Q: What does r²SCAN give for La2Si2Te (P-6m2)?
A: The unit cell volume (Z = 1) is 133.4 Å³.

Q: What does r²SCAN give for Sr6PbGeO2 (R32)?
A: The unit cell volume (hexagonal axes) is 799.8 Å³ and the number of atoms in the cell is 30.

Q: What does MACE-MPA-0 (machine-learned potential) give for monoclinic O₄RhSr (C2/c)?
A: The unit cell volume (24 atoms) is 369.1 Å³.

Q: What does GGA-PBEsol give for BTaO4 (I41/amd)?
A: The unit cell volume is 211.9 Å³, the number of atoms in the cell is 24 and the volume per atom is 8.830 Å³.

Task: estimate the GGA-PBE result for Ga4Sb3P (P-43m).
Answer: unit cell volume 220.7 Å³ and number of formula units Z 1

Task: estimate the PET-OMAD-S (machine-learned potential) result for cubic BiCuLiRh (F-43m).
Answer: unit cell volume 250.3 Å³, number of formula units Z 4 and volume per atom 15.65 Å³

Q: What does PET-OMat-S (machine-learned potential) give for Nb2CN (Pmma)?
A: The unit cell volume (Z = 2) is 88.94 Å³.

Q: What does r²SCAN give for orthorhombic NPtSc₃ (Pnma)?
A: The unit cell volume is 328.6 Å³, the number of formula units Z is 4 and the volume per atom is 16.43 Å³.

Task: estimate the r²SCAN result for BaSr2Ti3O9 (P-3m1).
Answer: unit cell volume 183.9 Å³ and number of atoms in the cell 15

Task: estimate the HSE06 result for rhombohedral Au₃NbSe₃Te (R3m).
Answer: unit cell volume (hexagonal axes) 695.7 Å³ and number of atoms in the cell 24

Q: What does r2SCAN+U+rVV10 give for monoclinic Br₂Cl₆Pb₃V (C2/m)?
A: The unit cell volume (24 atoms) is 711.8 Å³.

Task: estimate the PET-OMat-S (machine-learned potential) result for Co4NiSi10 (R-3m).
Answer: unit cell volume (hexagonal axes, 45 atoms) 578.6 Å³ and volume per atom 12.86 Å³

Q: What does GGA-PBEsol give for trigonal CuIO₆Sr (P-31c)?
A: The unit cell volume is 245.4 Å³ and the number of atoms in the cell is 18.

Task: estimate the r2SCAN+rVV10 result for monoclinic F₁₆Ge₂HfMoO₂Te₃ (C2).
Answer: unit cell volume (Z = 4) 1529 Å³

Task: estimate the r²SCAN result for monoclinic O₈ScTaTh₂ (P2).
Answer: unit cell volume 160.1 Å³ and number of atoms in the cell 12

Task: estimate the TM result for MgAg2F8 (I422).
Answer: unit cell volume 276.2 Å³ and number of atoms in the cell 22

Task: estimate the r²SCAN result for orthorhombic CdMgSe₂ (Pmc2₁).
Answer: unit cell volume 220.1 Å³ and number of formula units Z 2

Q: What does r2SCAN+rVV10 give for RbVN2 (I-42d)?
A: The unit cell volume (16 atoms) is 268.5 Å³.

Task: estimate the r²SCAN result for α-As₂BaZn₂.
Answer: unit cell volume (Z = 4) 463.2 Å³ and volume per atom 23.16 Å³

Q: What does GGA-PBEsol give for tetragonal Fe₇Ga (I4/mmm)?
A: The unit cell volume is 180.1 Å³ and the number of atoms in the cell is 16.

Q: What does MACE-MPA-0 (machine-learned potential) give for LiInTe2 (P-3m1)?
A: The unit cell volume (Z = 1) is 109.4 Å³.

Q: What does r²SCAN give for MgTi2Ir2 (P4/mbm)?
A: The unit cell volume is 163.4 Å³, the number of formula units Z is 2 and the volume per atom is 16.34 Å³.

Q: What does r2SCAN+rVV10 give for rhombohedral MoSTe (R3m)?
A: The unit cell volume (hexagonal axes) is 192.0 Å³ and the number of formula units Z is 3.

Q: What does r²SCAN give for Sr3Ca2(PO4)3F (P1)?
A: The unit cell volume is 565.7 Å³, the number of formula units Z is 2 and the volume per atom is 13.47 Å³.